DFT results

We ran r²SCAN+rVV10 on hexagonal K$_3$Rh$_2$Cl$_9$ (potassium rhodium chloride) (P6$_3$/mmc) and found that its energy above hull is 2 meV/atom, its cohesive energy is 3.41 eV/atom and its density is 3.09 g/cm³.
When monoclinic Tl$_5$BiS$_4$ (thallium bismuth sulfide) (C2/m) is calculated with r²SCAN+rVV10, the energy above hull is 22 meV/atom, the cohesive energy is 3.10 eV/atom, the density is 7.93 g/cm³ and the formation energy with spin-orbit coupling is -0.346 eV/atom.